First-principles data

crystal; symmetry; system; method; remark; formation enthalpy [eV per atom]; expt.
Sc2MgIr3; Cmmm; -; DFT-r2SCAN; -; -0.90; -
MgLiAgTiSe4; I-4; -; DFT-PBEsol; -; -0.89; -
orthorhombic In2SnS4; Pnma; -; DFT-r2SCAN; -; -0.67; -
orthorhombic Sc6Ru3Pt2; Immm; -; TM; doubtful: it includes the strain energy of another functional's geometry; -0.67; -
tetragonal Cu2MnSiS4; I-42m; -; DFT-HSE06; doubtful: it includes the strain energy of another functional's geometry; -0.74; -
Co3NiAl4; P4/mmm; -; DFT-r2SCAN; -; -0.57; -
monoclinic C16H12Cu2HgI4N2S; C2/c; -; r2SCAN+rVV10; -; -0.02; -
triclinic C20H20N2O6; P-1; -; r2SCAN+rVV10; -; -0.26; -
FeSi-type MnSi; -; -; DFT-r2SCAN; -; -0.33; formation enthalpy -14.48 kcal/mol (298 K)
monoclinic Hf2NbVO8F2; Cm; -; DFT-HSE06; doubtful: two programs disagree under PBEsol; -3.22; -
tetragonal LiLuOSe; P4/nmm; -; DFT-r2SCAN; -; -2.58; -
orthorhombic Ba2GdInSe5; Cmc2_1; -; DFT-r2SCAN; -; -1.90; -
MgScIrRh; F-43m; -; DFT-PBEsol; -; -0.71; -
cubic CmPd3; Pm-3m; -; DFT-r2SCAN; -; -0.87; -
Zr3TiC4; Cmmm; -; DFT-r2SCAN; -; -0.94; -
monoclinic Rb3GeSe3; C2/c; -; r2SCAN+rVV10; -; -1.17; -
orthorhombic ScCdGaAl; Pmmm; -; MS-PBEl; doubtful: it includes the strain energy of another functional's geometry; -0.40; -
orthorhombic Cs4RbBr5; Immm; -; r2SCAN+rVV10; -; -2.01; -
monoclinic CaPb2SnBr8; P2/m; -; r2SCAN+rVV10; -; -1.27; -
Mo0.125Al0.875N; P6_3mc; random-alloy phase; DFT-r2SCAN; -; -1.35; -
tetragonal CeCo2P2; I4/mmm; -; DFT-r2SCAN; -; -1.02; -
monoclinic C20H10F6; C2/c; -; r2SCAN+rVV10; -; -0.30; -
rhombohedral PtAgF6; R-3; initial symmetry R-3; OFR2; doubtful: it includes the strain energy of another functional's geometry; -1.27; -
orthorhombic BaZnO2; Cmcm; -; SevenNet-l3i5+D3(BJ) (machine-learned potential); -; -2.08; -
tetragonal Nb14WFe; P4/mmm; -; DFT-r2SCAN; -; 0.02; -
hexagonal KNb6Se8; P-6; -; DFT-r2SCAN; -; -1.09; -
trigonal MgCePt2P2; P-3m1; -; PET-OMat-S (machine-learned potential); -; -1.04; -
orthorhombic Y4MnGe8; Pmm2; -; DFT-r2SCAN; -; -0.62; -
orthorhombic Nb11Co4Ir9; Cmmm; -; DFT-r2SCAN; -; -0.45; -
tetragonal NiIn2S4; I-4; -; DFT-PBEsol; -; -0.41; -
Cs3Na3Bi2; P3m1; -; PBEsol+D3(BJ); doubtful: it includes the strain energy of another functional's geometry; -0.43; -
Zr4CoZn; P4/mcc; -; DFT-r2SCAN; -; -0.17; -